Formula & Space group & Functional & S$_{vib}$(50 K) [J/(mol K)] & S$_{vib}$(100 K) [J/(mol K)] & S$_{vib}$(200 K) [J/(mol K)] & S$_{vib}$(298 K) [J/(mol K)] & S$_{vib}$(600 K) [J/(mol K)] & S$_{vib}$(1000 K) [J/(mol K)] & observed \\
\hline
ZnS & P63mc & r2SCAN meta-GGA & 6.2 & 18.6 & 41.6 & 58.8 & 91.8 & 116.8 & ZnS (cubic, F-43m): standard entropy 57.7 J/(mol K) (298 K) \\
ilmenite-type MnO$_3$V & P$\bar{1}$, triclinic & r2SCAN+U & 3.5 & 18.0 & 55.5 & 90.0 & 165.0 & 226.0 & - \\
Cl$_5$PrRb$_2$ & Pnma, orthorhombic & r2SCAN+rVV10 & 52.0 & 133.6 & 250.4 & 325.6 & 461.6 & 563.2 & - \\
BMg & R$\bar{3}$m, rhombohedral & r2SCAN+rVV10 & 0.6 & 4.6 & 17.4 & 29.8 & 58.4 & 82.2 & - \\
As$_4$CdSn$_2$Zn & I$\bar{4}$, tetragonal & r2SCAN+rVV10 & 46.4 & 117.6 & 228.0 & 301.6 & 436.8 & 538.4 & - \\
Al$_2$BaO$_{14}$P$_4$ & P$\bar{1}$, triclinic & r2SCAN meta-GGA & 19 & 67 & 187 & 298 & 569 & 808 & - \\
FeLi$_3$Na$_2$O$_4$ & Pnnm, orthorhombic & r2SCAN+U & 8 & 39 & 117 & 186 & 337 & 458 & - \\
CdO & R3m & r2SCAN meta-GGA & 9.8 & 22.6 & 43.0 & 59.0 & 90.8 & 115.6 & CdO (fcc, Fm-3m): standard entropy 54.8 J/(mol K) (298 K) \\
BCl$_6$Sc$_4$ & Pbam, orthorhombic & r2SCAN meta-GGA & 20 & 81 & 207 & 299 & 480 & 617 & - \\
AlSb$_3$Sr$_3$ & Cmce, orthorhombic & r2SCAN+rVV10 & 49.0 & 126.0 & 229.6 & 295.4 & 415.1 & 503.3 & - \\
C$_2$GaTi$_3$ MAX phase & - & r2SCAN meta-GGA & 6.0 & 24.0 & 69.0 & 109.2 & 198.6 & 271.2 & - \\
AlCr$_3$Mg$_2$S$_8$ & R$\bar{3}$m, rhombohedral & r2SCAN meta-GGA & 14 & 69 & 207 & 321 & 547 & 721 & - \\
Li2Ga2GeS6 & Fdd2 & r2SCAN meta-GGA & 32 & 98 & 221 & 312 & 493 & 630 & - \\
Ba$_2$LaO$_6$Ru & R$\bar{3}$, rhombohedral & r2SCAN meta-GGA & 31 & 90 & 193 & 271 & 429 & 553 & - \\
chalcopyrite In$_{0.5}$Ga$_{0.5}$P & - & r2SCAN meta-GGA & 6.2 & 18.4 & 40.6 & 57.2 & 90.0 & 115.0 & - \\
Na$_8$P$_4$Sn & Fd$\bar{3}$m, cubic & r2SCAN meta-GGA & 43 & 147 & 321 & 439 & 659 & 824 & - \\
Sr(OH)2 & Pnma & r2SCAN meta-GGA & 6.5 & 24.5 & 62.0 & 92.0 & 156.5 & 209.5 & - \\
F$_6$FeGa & R$\bar{3}$, rhombohedral & r2SCAN+U & 8.8 & 40.8 & 112.8 & 172.8 & 297.6 & 396.0 & - \\
B2 CuPd & Pm$\bar{3}$m, cubic & r2SCAN meta-GGA & 7.4 & 24.4 & 52.0 & 70.4 & 104.4 & 129.6 & - \\
Mn$_5$O$_{13}$Sr$_5$ & P4/m, tetragonal & r2SCAN+U & 25 & 113 & 315 & 485 & 842 & 1125 & - \\
Ce$_2$O$_4$SiTe & Pbcm, orthorhombic & r2SCAN+U & 20.8 & 63.2 & 138.4 & 195.2 & 315.2 & 411.2 & - \\
Ba2CoTiO6 & C2/m & r2SCAN+U & 19 & 65 & 156 & 230 & 384 & 507 & - \\
Ca$_5$Ge$_3$H & I4/mcm, tetragonal & r2SCAN meta-GGA & 28.8 & 100.8 & 215.1 & 291.6 & 436.5 & 548.1 & - \\
Rh2MnAl & Fm-3m & r2SCAN meta-GGA & 6.0 & 28.8 & 75.6 & 110.4 & 176.8 & 227.2 & - \\